With HSE06, we obtain for trigonal SnCdTe2 [P3m1] a calculated minimum direct band gap of 0.449 eV. Calculations on hexagonal MoRuCo [P63/mmc] with r2SCAN yield a ΔE_f of 0.07 eV per atom. Calculations on monoclinic GdWN3 [P21/m] with r2SCAN yield a n(Gd 5d) per atom summed over filled states of 1.3, a barycentre of the filled part of the Gd 5d band referenced to the valence band edge E_v of -2.64 eV, a n(Gd 4f) per atom summed over filled states of 7.1, a barycentre of the filled part of the Gd 4f band referenced to the valence band edge E_v of -3.28 eV, a n(W 5d) per atom summed over filled states of 3.4 and a barycentre of the filled part of the W 5d band referenced to the valence band edge E_v of -3.82 eV. Calculations on neutral interstitial hydrogen (H_i) in zircon-type ScAsO4 (periodic cell with 36 atoms) with HSE06 yield a calculated largest energy gap near the Fermi level of 2.345 eV, a calculated HOMO-LUMO energy gap ΔE_HL of 2.098 eV, a total spin magnetic moment of the cell of 1 μ_B and a max. atomic spin moment m_s of 0.254 μ_B. Calculations on Ga substituting for Sn in TiSnSe4 [P-3m1] (1 in 8) with r2SCAN (remark: doubtful: it includes the strain energy of another functional's geometry) yield a substitution energy of 0.41 eV. Calculations on CaHfTeO6 [P-31c] with r2SCAN yield a calculated direct gap E_g^dir of 3.90 eV and a calculated E_g^SOC of 3.84 eV. With r2SCAN with the coupling to phonons, we obtain for tetragonal ZrNbC [P4/nmm] (spin-orbit: if heavy) a γ (r2SCAN, with SOC correction if any) of 8.32 mJ/(mol K²). With rigid-ion Morse (force field), we obtain for monoclinic Li2ZnSiO4 [C2/m] a cell volume per atom of 8.4 A^3/atom. With r2SCAN+rVV10, we obtain for a neutral phosphorus monovacancy (VP) in monoclinic ordered Ba3As1.5P0.5 [P21/c] (P-rich limit) (remark: Another defect let the crystal relax to a form that is 10 meV per atom lower, so the crystal is unstable at 0 K) a defect formation energy without geometry optimisation of 3.25 eV. Calculations on tetragonal K4Ge9O20 [I41/a] with r2SCAN yield a cell volume per atom of 14.2 A^3/atom. With r2SCAN, we obtain for monoclinic Pd3Cu7 [C2/m] an interband ε_2 averaged over 800–2500 nm of 29. With r2SCAN, we obtain for tetragonal Sc3TiAl4 [P4/mmm] a μ_0M_s of 0.069 T and a spin polarization at the Fermi level of -6 %. With r2SCAN, we obtain for TaNi2Pt [Cmcm] a distance between the nearest tantalum and nickel atoms of 2.54 Å and a distance between the nearest nickel and platinum atoms of 2.58 Å. Calculations on IrPt2Cu3 [Pmmm] with PBEsol yield a bulk elastic modulus of 237 GPa. With r2SCAN+U, we obtain for Li3VF6 [Pna21] an elastic constant C44 of 33.4 GPa, an elastic constant C55 of 24.6 GPa and an elastic constant C66 of 32.1 GPa. With r2SCAN+U, we obtain for monoclinic CaLaCrMoO6 [Pc] an opposite-spin valence band edge below the VBM of 0.69 eV and a conduction band edge splitting ΔE_c between spin channels of 0.45 eV. With r2SCAN, we obtain for tetragonal Rh3InGa2 [P4/mmm] a σ_abs/V for a small spherical nanoparticle in water at λ = 400–700 nm of 17 μm²/μm³ and a σ_abs/V for a small spherical nanoparticle in water at λ = 700–1350 nm of 6.7 μm²/μm³. With r2SCAN+rVV10, we obtain for the orthorhombic PtSi(011)/hexagonal Al5C3N(0001) interface a minimum distance across the interface d_min of 1.92 Å and an interface dipole of 2.04 eV. With CCSD(T) embedded in RPA+, we obtain for Ni migration by the interstitial mechanism in Al2O3 (corundum, charge 0) (remark: this method missed its lab check) an activation energy for 3D migration of 1.63 eV. With r2SCAN+rVV10, we obtain for hexagonal SrIn2As2 [P63/mmc] (at a temperature of 300 K) a κ_L along a in a single 100 nm grain of 3.8 W/m·K, a lattice thermal conductivity along the b axis within a single 100 nm grain of 3.8 W/m·K and an intragranular κ_lat along the c axis (grain size 100 nm) of 2.5 W/m·K. With r2SCAN, we obtain for NbSiO4 [I41/amd] (remark: without scattering by spins) a lattice thermal conductivity along the a axis at 300 K from the Boltzmann transport equation with r2SCAN of 17.94 W/m·K, a r2SCAN lattice thermal conductivity κ_L in the b direction at 300 K from the phonon Boltzmann equation of 17.94 W/m·K, a lattice contribution to the c-axis thermal conductivity at 300 K from Boltzmann transport theory at the r2SCAN level of 27.94 W/m·K, a Tr(κ_L)/3 of the isotopically pure material at 300 K (BTE, r2SCAN functional) of 21.32 W/m·K and a phonon thermal conductivity κ_ph in the direction where it is highest, from the Boltzmann equation with r2SCAN at 300 K of 27.94 W/m·K. With r2SCAN, we obtain for orthorhombic V12PtSi3 [Pmmm] a ρ × λ (worst axis) of 17.5 ×10⁻¹⁶ Ω m². Calculations on Ga2PbBr6 [R3] (-4.5% biaxial strain in the (0001) plane) with r2SCANh yield a calculated minimum direct band gap of 3.750 eV. With r2SCAN+rVV10, we obtain for BaPd2Bi2 [P21/m] a calculated band gap E_g of 0.00 eV.